Simulation summary

Formula & Space group & Functional & Remark & Result \\
\hline
Nb2HfPb3O9 & Cmmm & DFT-PBEsol & - & cell volume V 401.8 Å³; number of formula units Z 2 \\
Ga2Ti6C & P-62m & HSE12s & - & cell volume V 131.0 Å³; number of atoms in the cell 9 \\
SnAu2Na2 & C2/c & DFT-r2SCAN & - & cell volume V (20 atoms) 470.0 Å³ \\
K2SO4 & Pnma & optB86b-vdW & - & cell volume V 427.8 Å³; number of atoms in the cell 28 \\
GaAgZr & Amm2 & DFT-HSE06 & - & cell volume V (6 atoms) 110.1 Å³; volume per atom 18.35 Å³ \\
ordered Mg0.5Zn0.5O & R-3m & DFT-PBE & - & cell volume V (hexagonal axes, 12 atoms) 120.3 Å³; volume per atom 10.02 Å³ \\
MgSc3Ru2 & P4/mmm & DFT-r2SCAN & - & cell volume V (6 atoms) 113.4 Å³; volume per atom 18.91 Å³ \\
TlSbO3 & R-3 & DFT-r2SCAN & - & cell volume V (hexagonal axes, 30 atoms) 541.6 Å³ \\
ZrSiO4 & P2 & DFT-PBE & - & cell volume V (18 atoms) 338.1 Å³; volume per atom 18.78 Å³ \\
PtLi3H6 & P-3m1 & DFT-r2SCAN & - & cell volume V 99.40 Å³; number of atoms in the cell 10; volume per atom 9.940 Å³ \\
BeNa2I4 & Fddd & r2SCAN+rVV10 & - & cell volume V (56 atoms) 1999 Å³ \\
Sn5Te & C2/m & DFT-HSE06 & - & cell volume V (Z = 2) 328.0 Å³ \\
TiMnN2 & P4/mmm & DFT-r2SCAN & - & cell volume V 37.52 Å³; number of formula units Z 1 \\
Sc2HfWReOs3 & R3m & DFT-r2SCAN & - & cell volume V (hexagonal axes) 389.0 Å³; number of atoms in the cell 24 \\
ErPdBi & F-43m & vdW-DF-cx & - & cell volume V 287.2 Å³; number of atoms in the cell 12 \\
In32GeBi30Te & Cm & r2SCAN+rVV10 & - & cell volume V 3887 Å³; number of formula units Z 2; volume per atom 30.37 Å³ \\
GaInSe2 & P3m1 & rev-vdW-DF2 & - & cell volume V 218.4 Å³; number of formula units Z 2 \\
Zn2IrMg8 & Imm2 & DFT-r2SCAN & - & cell volume V (22 atoms) 424.8 Å³ \\
bcc Fe & - & LAK & doubtful & cell volume V 25.20 Å³; number of atoms in the cell 2 \\
Ni3PtO5 & Pm & r2SCAN+U & - & cell volume V 702.0 Å³; number of formula units Z 8; volume per atom 9.750 Å³ \\
InBiSe2 & P-3m1 & r2SCAN+rVV10 & - & cell volume V (Z = 2) 231.6 Å³ \\
Cd6TeS3Se2 & Cm & DFT-PBE & - & cell volume V (24 atoms) 691.4 Å³; volume per atom 28.81 Å³ \\
PdTl2F6 & P-3m1 & DFT-r2SCAN & - & cell volume V 143.2 Å³; number of formula units Z 1 \\
CrB-type VB & Cmcm & rSCAN & - & cell volume V 71.84 Å³; number of formula units Z 4 \\